Calculated properties

When Be3Zn5S7Se (#156) is calculated with r2SCAN meta-GGA, the cell volume V is 288.5 Å³ and the number of atoms in the cell is 16.
We ran DFT (PBEsol) on VSe (#63) and found that its unit-cell volume (8 atoms) is 133.8 Å³.
We ran HSE06 hybrid DFT on Ca2CuZn2P3 (P63/mmc) and found that its conventional cell volume is 304.2 Å³, its number of atoms in the cell is 16 and its volume per atom is 19.01 Å³.
When Ba4ZnCuO6 (C2/m) is calculated with SevenNet-l3i5 (machine-learned potential), the cell volume is 431.7 Å³ and the number of atoms in the cell is 24.
We ran r2SCAN meta-GGA on SrTh3Al8 (#191) and found that its cell volume is 291.0 Å³ and its number of formula units Z is 1.
We ran r2SCAN meta-GGA on SnSe (P63/mmc) and found that its unit cell volume is 110.3 Å³ and its number of atoms in the cell is 4.
We ran r2SCAN meta-GGA on MgHfN2 (#122) and found that its unit cell volume (16 atoms) is 223.3 Å³ and its volume per atom is 13.96 Å³.
We ran PET-OMat-S (machine-learned potential) on Li3ZnSc8Ni4 (#139) and found that its volume of the unit cell (32 atoms) is 582.2 Å³ and its volume per atom is 18.19 Å³.
When TaNbHfN3 (#38) is calculated with DFT (PBEsol), the volume of the unit cell (Z = 2) is 131.3 Å³.
We ran DFT (PBEsol) on MgCrBr6 (#148) and found that its cell volume V (hexagonal axes, 24 atoms) is 595.5 Å³.
When ZnCdS2 (P-4m2) is calculated with PBEsol+D3(BJ), the volume of the conventional unit cell (4 atoms) is 84.17 Å³.
When La2TiAu3Al4 (#115) is calculated with r2SCAN meta-GGA, the cell volume (10 atoms) is 210.4 Å³.
When MoAu3Ni (#15) is calculated with EAM (force field), the conventional cell volume (Z = 4) is 320.0 Å³.
We ran r2SCAN meta-GGA on Ba2MgCd6 (P-3m1) and found that its unit cell volume is 258.6 Å³ and its number of atoms in the cell is 9.
We ran DFT (PBE) on NbN (#186) and found that its volume of the conventional unit cell (4 atoms) is 52.59 Å³.
We ran r²SCAN+D4 on LiH (#194) and found that its conventional cell volume (Z = 2) is 36.76 Å³.